First-principles data

## CuAlSeS [I212121], (101) surface, ending in S over Al, from the bulk band edges
HSE06 results
surface ionization energy: 6.41 eV

## Cd1 Cl6 Cr1 Tl1(11-20) [#149], 9.7 Å thick film
HSE12 results
surface ionization energy: 8.29 eV